Computed values

Calculations on ZnNb₆Te₈ (No. 147) with r²SCAN yield an electronic DOS at the Fermi energy of 0.44 per eV per atom.

With r²SCAN, we obtain for ZrZn2Ge (I4/mmm) an electronic DOS at the Fermi energy of 0.33 per eV per atom.

With r²SCAN, we obtain for TiV₃Ru₄ (No. 47) an electronic DOS at the Fermi energy of 0.93 per eV per atom.

Calculations on Y₃Ru₃InGa₈ (No. 221) with r²SCAN yield an electronic DOS at the Fermi energy of 0.34 per eV per atom.

With r²SCAN, we obtain for Na₃NpV₂Se₆ (No. 12) an electronic DOS at the Fermi energy of 0.67 per eV per atom.

With r²SCAN, we obtain for DyRu2SiC (Cmcm) an electronic DOS at the Fermi energy of 0.45 per eV per atom.

With r²SCAN, we obtain for Sc₃AgGa₃ (No. 12) an electronic DOS at the Fermi energy of 0.66 per eV per atom.

Calculations on Cu₂MnS₃ (No. 43) with r²SCAN yield an electronic DOS at the Fermi energy of 0.46 per eV per atom.

With r²SCAN, we obtain for Ni₃Pt₄ (No. 146) an electronic DOS at the Fermi energy of 0.97 per eV per atom.

With r²SCAN, we obtain for Nb2Co4P3 (P-62m) an electronic DOS at the Fermi energy of 0.34 per eV per atom.

Calculations on LaRhIr₂Ga₄ (No. 166) with r²SCAN yield an electronic DOS at the Fermi energy of 0.36 per eV per atom.

With r²SCAN, we obtain for Sc3SiC (Pm-3m) an electronic DOS at the Fermi energy of 0.47 per eV per atom.

With r²SCAN, we obtain for Er₃Cu₄Sn₄ (No. 12) an electronic DOS at the Fermi energy of 0.21 per eV per atom.

Calculations on CuSnVS4 (Imma) with r²SCAN yield an electronic DOS at the Fermi energy of 0.19 per eV per atom.

With r²SCAN, we obtain for Hf₂CoSn₂ (No. 12) an electronic DOS at the Fermi energy of 0.49 per eV per atom.

With r²SCAN, we obtain for TiNbMo₂ (No. 123) an electronic DOS at the Fermi energy of 1.33 per eV per atom.

With r²SCAN, we obtain for Ca₂Mg (No. 123) an electronic DOS at the Fermi energy of 0.90 per eV per atom.

With r²SCAN, we obtain for Hf₃Pd₂PtGa₃ (No. 174) an electronic DOS at the Fermi energy of 0.36 per eV per atom.

Calculations on Sc5Pd6Al (Immm) with r²SCAN yield an electronic DOS at the Fermi energy of 0.55 per eV per atom.

With r²SCAN, we obtain for NbPdAu₂ (No. 123) an electronic DOS at the Fermi energy of 0.48 per eV per atom.

Calculations on Zr4GaAlC2 (P-6m2) with r²SCAN yield an electronic DOS at the Fermi energy of 0.30 per eV per atom.

With r²SCAN+rVV10, we obtain for FrInBi₂ (No. 15) an electronic DOS at the Fermi energy of 0.044 per eV per atom.

Calculations on Ti₄SnP₂S (No. 187) with r²SCAN yield an electronic DOS at the Fermi energy of 0.65 per eV per atom.

With r²SCAN, we obtain for Ni4Rh (I4/mmm) an electronic DOS at the Fermi energy of 1.11 per eV per atom.